DFT results

crystal & symmetry & theory & remark & result \\
\hline
AcAl2Si2 & I4/mmm & r2SCAN & - & unit-cell volume (10 atoms) 207.4 Å³ \\
monoclinic CaAs2 & P2_1/m & SevenNet-0 (machine-learned potential) & doubtful: it relaxed to a cell whose proportions differ from the given one's by over 8% & cell volume (6 atoms) 141.8 Å³ \\
trigonal DyTiSbO6 & P312 & r2SCAN & - & cell volume 112.2 Å³; number of formula units Z 1 \\
orthorhombic Al3GaC2O2 & Fmm2 & HISS & - & unit-cell volume 358.8 Å³; number of formula units Z 4; volume per atom 11.21 Å³ \\
In2AlPSb2 & Imm2 & B3LYP & - & conventional cell volume (Z = 2) 371.2 Å³ \\
rhombohedral Ca3Pt3CdPb & R-3m & PBEsol & - & unit cell volume (hexagonal axes, 24 atoms) 552.2 Å³ \\
monoclinic silver mercuric iodide & P2_1 & r2SCAN & - & unit cell volume 538.9 Å³; number of atoms in the cell 14; volume per atom 38.49 Å³ \\
monoclinic Ca2LaYGa4Si2Ge2 & C2/m & HSE06 & - & cell volume V (Z = 2) 534.5 Å³; volume per atom 22.27 Å³ \\
tetragonal AgCdAlTe3 & I-42d & r2SCAN+rVV10 & - & conventional cell volume (48 atoms) 1521 Å³; volume per atom 31.69 Å³ \\
tetragonal Pb2TiMnO6 & P4/mmm & CHGNet 0.3.0 (machine-learned potential) & - & volume of the conventional unit cell (Z = 1) 122.4 Å³ \\
triclinic CaCeY7Mn7O24 & P1 & r2SCANh & - & volume of the conventional unit cell (40 atoms) 461.2 Å³; volume per atom 11.53 Å³ \\
triclinic Cs3NiO2(O2)2 & P-1 & r2SCAN+U & - & volume of the unit cell 457.6 Å³; number of formula units Z 2 \\
orthorhombic magnesium metavanadate & Amm2 & HSE06 & - & unit-cell volume 267.1 Å³; number of formula units Z 2 \\
AlB2-type TaB2 & P6/mmm & MS1 & - & unit cell volume 27.21 Å³; number of atoms in the cell 3 \\
rhombohedral VIn2AlO6 & R3 & CHGNet 0.3.0 (machine-learned potential) & - & unit cell volume (hexagonal axes, 30 atoms) 335.4 Å³; volume per atom 11.18 Å³ \\
orthorhombic Mn3CoB2 & Fmm2 & SevenNet-0 (machine-learned potential) & - & volume of the conventional unit cell 213.5 Å³; number of atoms in the cell 24 \\
Ca3PdSi & C2/m & r2SCAN & - & unit-cell volume 541.6 Å³; number of atoms in the cell 20 \\
hexagonal Fe2BP3O12 & P6_3/m & r2SCAN+D4 & - & volume of the conventional unit cell (36 atoms) 409.7 Å³ \\
tetragonal MnCo4Pd4 & I4/mmm & PBEsol & - & unit cell volume 230.1 Å³; number of formula units Z 2; volume per atom 12.78 Å³ \\
L12 FePd3 & - & BLYP & - & conventional cell volume 62.32 Å³; number of atoms in the cell 4; volume per atom 15.58 Å³ \\
tetragonal BaSr2Hf3O9 & P4/mmm & r2SCAN & - & unit cell volume 210.5 Å³; number of atoms in the cell 15; volume per atom 14.04 Å³ \\
Mg4Au5Al & P4/mmm & PBEsol & - & unit cell volume 170.0 Å³; number of formula units Z 1; volume per atom 17.00 Å³ \\
tetragonal NaCuGa2Te4 & I-4 & HSEsol & - & unit cell volume 476.8 Å³; number of formula units Z 2; volume per atom 29.80 Å³ \\
bandylite (CuH4BO4Cl) & - & r2SCAN+rVV10 & - & volume of the unit cell 207.9 Å³; number of formula units Z 2 \\